Calculated properties

1. monoclinic Rb<sub>4</sub>H<sub>2</sub>IBr [P2/m, monoclinic]: r2SCAN+rVV10 atomic volume 35.4 Å³/atom
2. tetragonal Be<sub>12</sub>Au [I4/mmm, tetragonal]: DFT-r2SCAN unscreened free-carrier plasma energy ħω_p 4.76 eV, minimum Drude plasma frequency over polarization directions 4.48 eV, lowest plasmon energy ħω_pl 19.17 eV, total solar absorptance of an opaque surface 45 %, visible light transmission (VLT) through a 10 nm film 29 %, bandwidth of hyperbolic dispersion 0.00 eV
3. MgTiNi [P4/nmm]: DFT-r2SCAN E<sub>f</sub> -0.23 eV/atom
4. hexagonal Ni<sub>3</sub>Zn<sub>2</sub>O<sub>8</sub> [P6<sub>3</sub>mc, hexagonal]: r2SCAN+U calculated direct band gap 0.76 eV
5. Ba2PdThO6 [Fm-3m]: r2SCAN+SOC spin-splitting energy ΔE (VB) 0.00 meV, coefficient α of the SOC-induced valence-band spin splitting 0.00 eV Å, spin splitting of the conduction band 0.00 meV, SOC-induced spin-splitting parameter α (conduction band) 0.00 eV Å
6. Sc4Ga2O [I4/mmm]: DFT-r2SCAN weight gain in the first step of aluminum uptake 2.8 %
7. monoclinic SnBa<sub>2</sub>CsS<sub>4</sub>Cl [P2<sub>1</sub>/c, monoclinic]: rev-vdW-DF2 unit-cell edge length a 9.992 Å, cell parameter along the b axis 8.844 Å, length of lattice vector c 12.515 Å, unit-cell angle β 90.83 degrees
8. orthorhombic GaCu<sub>3</sub>La<sub>3</sub> [Cmcm, orthorhombic]: DFT-r2SCAN ε′(633 nm) -8.5, dielectric loss factor ε″ at 633 nm wavelength 19
9. melt-quenched amorphous Te-Sb (42 at.% Sb, balance Te): r2SCAN+rVV10 (remark: a learned potential made the glass; this method failed its lab check; its conductivities tend to be low) vibrational thermal conductivity at 100 K in the Allen–Feldman model 0.153 W/(m·K), vibrational thermal conductivity at 150 K in the Allen–Feldman model 0.160 W/(m·K), vibrational thermal conductivity at 200 K in the Allen–Feldman model 0.162 W/(m·K), vibrational thermal conductivity at 250 K in the Allen–Feldman model 0.163 W/(m·K), vibrational thermal conductivity at 400 K in the Allen–Feldman model 0.165 W/(m·K), vibrational thermal conductivity at 500 K in the Allen–Feldman model 0.165 W/(m·K)
10. rock-salt NdSe: r2SCAN+rVV10 (remark: metallic, and in good metals electrons carry most of the heat) electronic thermal conductivity at room temperature from the Wiedemann–Franz law (r2SCAN) 24 W/(m·K), K/G 2.49, speed of sound (longitudinal) 4.24 km s⁻¹, v<sub>t</sub> 2.17 km s⁻¹, average sound velocity 2.43 km s⁻¹, Debye temperature θ<sub>D</sub> 243 K, κ<sub>L</sub>,min 0.54 W/(m·K)
11. orthorhombic UPaCsO<sub>6</sub> [Imma, orthorhombic]: r2SCAN+SOC spin-splitting energy ΔE (VB) 0.00 meV, coefficient α of the SOC-induced valence-band spin splitting 0.00 eV Å, spin splitting of the conduction band 0.00 meV, SOC-induced spin-splitting parameter α (conduction band) 0.00 eV Å
12. rhombohedral In<sub>2</sub>Zn<sub>17</sub> [R-3m, rhombohedral]: DFT-r2SCAN DOS(E<sub>F</sub>) 0.30 per eV per atom
13. amorphous Ti64B30W6: DFT-r2SCAN (remark: a learned potential made the glass) Kubo–Greenwood ρ<sub>dc</sub> at room temperature 208 uOhm cm
14. CuSe [P63mc]: DFT-r2SCAN ρλ product along the least favorable axis 11.7 ×10⁻¹⁶ Ω m²
15. Sr3Al3NbSi2O14 [P321]: DFT-r2SCAN first-order pressure coefficient of the electronic gap 26.2 meV/GPa, calculated change in band gap per unit volumetric strain -2.77 eV, calculated volume deformation potential of the minimum direct band gap -2.73 eV, incompressibility K 106 GPa
16. Al2SiTe [I-42d]: phonons at Γ and the response to a field (r2SCAN+rVV10) ε<sub>s</sub> (AMSET input) 11.9, effective polar-mode energy E<sub>po</sub> 38 meV
17. orthorhombic GdLaO<sub>3</sub> [Pnma, orthorhombic]: DFT-r2SCAN max. atomic-sphere spin moment m<sub>s</sub> 6.84 μB, avg. spin splitting (VBM − 1 eV to VBM) 0.015 eV, mean spin-splitting energy over the first 1 eV of the unoccupied bands 0.006 eV, relative energy of the lowest-lying non-altermagnetic spin structure (lowest altermagnet taken as zero) 0.1 meV per magnetic atom
18. trigonal Mn<sub>2</sub>SrBa<sub>4</sub>O<sub>9</sub> [P321, trigonal]: r2SCAN+U shifted to the HSE06 gap optical absorption edge at 1 μm⁻¹ (direct transitions only) 4.07 eV, calculated onset–gap separation (E<sub>onset</sub> − E<sub>gap</sub>) 0.07 eV, optical absorption edge at 10 μm⁻¹ (direct transitions only) 4.20 eV, direct absorption coefficient at 589 nm 0.00 per μm, ideal PCE at 0.5 μm absorber thickness (direct transitions only) 0.0 %
19. Ca2Ag3Sn2 [C2/m]: DFT-r2SCAN unscreened free-carrier plasma energy ħω_p 3.86 eV, minimum Drude plasma frequency over polarization directions 2.65 eV, lowest plasmon energy ħω_pl 11.45 eV, negative of the ratio of the real to the imaginary part of the permittivity at 633 nm 0.22, total solar absorptance of an opaque surface 42 %, visible light transmission (VLT) through a 10 nm film 28 %
20. monoclinic Cs<sub>2</sub>PF<sub>8</sub> [C2/m, monoclinic]: DFT-HSE06 calculated direct band gap 4.39 eV
21. hexagonal Sn<sub>3</sub>Pt<sub>2</sub>RhY<sub>3</sub> [P-62m, hexagonal]: DFT-r2SCAN imaginary part of the interband dielectric function at 0.5 eV 11, imaginary part of the interband dielectric function at 0.75 eV 8.6, imaginary part of the interband dielectric function at 1 eV 6.8, imaginary part of the interband dielectric function at 1.25 eV 16, imaginary part of the interband dielectric function at 1.5 eV 25, imaginary part of the interband dielectric function at 2 eV 18
22. HfZrPt2GaBi [I-4]: DFT-r2SCAN directionally averaged hole effective mass (harmonic mean) 0.391 m₀, mixing energy relative to Zr<sub>2</sub>Pt<sub>2</sub>GaBi and Hf<sub>2</sub>Pt<sub>2</sub>GaBi in the I-42d structure -0.281 meV/atom
23. tetragonal WPr<sub>2</sub>C<sub>2</sub> [P4<sub>2</sub>/mnm, tetragonal]: DFT-r2SCAN imaginary part of the interband dielectric function at 0.5 eV 33, imaginary part of the interband dielectric function at 0.75 eV 43, imaginary part of the interband dielectric function at 1 eV 40, imaginary part of the interband dielectric function at 1.25 eV 25, imaginary part of the interband dielectric function at 1.5 eV 19, imaginary part of the interband dielectric function at 2 eV 15
24. In5I4Cl [I4]: r2SCAN+rVV10 chlorine 3p band centre (filled states only, valence band top at zero) -3.22 eV
25. tetragonal BiSrNa<sub>2</sub>H [P4/mmm, tetragonal]: DFT-HSE06 calculated direct band gap 1.76 eV, calculated SOC-corrected band gap 0.07 eV, calculated SOC-corrected minimum direct gap 1.17 eV
26. trigonal MgSr<sub>2</sub>BaSi<sub>2</sub>O<sub>8</sub> [P-3m1, trigonal], Al dopant on a Si site, under the most favorable growth conditions for the defect: r2SCAN with HSE06 band edges midgap formation energy -0.42 eV
27. monoclinic OsSr<sub>2</sub>LiN<sub>4</sub> [P2<sub>1</sub>/m, monoclinic]: DFT-r2SCAN absolute local spin moment on Os including SOC 0.23 μB
28. cubic PdF<sub>2</sub> [Pa-3, cubic]: DFT-r2SCAN V<sub>zz</sub>(F) -11.5 ×10²¹ V/m², (V<sub>xx</sub> − V<sub>yy</sub>)/V<sub>zz</sub> at the F site 0.26
29. trigonal Sn<sub>2</sub>Ga<sub>3</sub>Ba<sub>3</sub>SbO<sub>14</sub> [P321, trigonal]: G0W0@r2SCAN (with r2SCAN's spin-orbit coupling added) calculated minimum direct band gap (G0W0+SOC) 4.98 eV, calculated difference between the direct and fundamental band gaps (G0W0+SOC) 0.10 eV
30. monoclinic Pt<sub>11</sub>CrGe<sub>24</sub> [P2/m, monoclinic]: DFT-r2SCAN atomic volume 17.6 Å³/atom
31. tetragonal InPd<sub>5</sub>As [P4/mmm, tetragonal]: DFT-r2SCAN mean atoms-in-molecules (AIM) charge on Pd -0.20 e, mean atoms-in-molecules (AIM) charge on In 0.84 e, mean atoms-in-molecules (AIM) charge on As 0.16 e
32. SrAgVO4 [P21/m]: DFT-r2SCAN 4d orbital population per Ag atom (occupied states) 9.9, silver 4d band centre (filled states only, valence band top at zero) -1.53 eV, 3d orbital population per V atom (occupied states) 3.0, vanadium 3d band centre (filled states only, valence band top at zero) -3.71 eV, 2p orbital population per O atom (occupied states) 4.9, oxygen 2p band centre (filled states only, valence band top at zero) -2.65 eV